Simulation summary

La5Ru2Ag2 (Cmce) by DFT-r2SCAN -> mean atoms-in-molecules (AIM) basin volume for La 24.6 Å^3, mean atoms-in-molecules (AIM) basin volume for Ru 27.4 Å^3, mean atoms-in-molecules (AIM) basin volume for Ag 34.4 Å^3
NpBe13 (Fm-3c) by DFT-r2SCAN -> mean atoms-in-molecules (AIM) basin volume for Np 20.4 Å^3, mean atoms-in-molecules (AIM) basin volume for Be 8.8 Å^3